Simulation summary

Crystal	Space group	Theory	Result
Rh4AsP	P4/mmm	r²SCAN	maximum ρλ over the transport axes 11.5 ×10⁻¹⁶ Ω m²
GaNi4Ge3	No. 26	r²SCAN	maximum ρλ over the transport axes 30.5 ×10⁻¹⁶ Ω m²
AlNbHf	No. 74	r²SCAN	maximum ρλ over the transport axes 14.2 ×10⁻¹⁶ Ω m²
InAuCe	No. 189	r²SCAN	maximum ρλ over the transport axes 46.9 ×10⁻¹⁶ Ω m²; current spin polarization -13 %
Al7AgCa2	No. 115	r²SCAN	maximum ρλ over the transport axes 123 ×10⁻¹⁶ Ω m²
UFeAs	C2/m	r²SCAN	maximum ρλ over the transport axes 665 ×10⁻¹⁶ Ω m²
Ga3Co2Ca	No. 63	r²SCAN	maximum ρλ over the transport axes 46.3 ×10⁻¹⁶ Ω m²
In2Bi	Immm	r2SCAN+rVV10	maximum ρλ over the transport axes 14.9 ×10⁻¹⁶ Ω m²
TaRh2Si	No. 63	r²SCAN	maximum ρλ over the transport axes 22.7 ×10⁻¹⁶ Ω m²
GaNiSc4	No. 11	r²SCAN	maximum ρλ over the transport axes 33.7 ×10⁻¹⁶ Ω m²
LaMgIn6	P4/mmm	r²SCAN	maximum ρλ over the transport axes 11.9 ×10⁻¹⁶ Ω m²
Al3Ir2Hf	No. 26	r²SCAN	maximum ρλ over the transport axes 30.5 ×10⁻¹⁶ Ω m²